orthorhombic Ba$_5$RhAu$_2$ (Pbam) by r2SCAN => volume 37 Å^3/atom
orthorhombic Ca$_2$Ag (Pnma) by PBEsol => volume 32 Å^3/atom
rhombohedral Rb$_6$HgBr$_8$ (R$\bar{3}$) by r2SCAN+rVV10 => volume 37 Å^3/atom
trigonal Zr$_{19}$Te$_{21}$ (P31m) by r2SCAN => volume 25 Å^3/atom
monoclinic SnTeSe$_4$ (P2/m) by r2SCAN+rVV10 => volume 27 Å^3/atom
monoclinic SrAlSiN$_3$ (P2$_1$) by r2SCAN => volume 12 Å^3/atom
TiSnS4 (P3m1) by r2SCAN+D3(BJ) => volume 21 Å^3/atom
rhombohedral Mg$_2$PH (R$\bar{3}$m) by TM => volume 20 Å^3/atom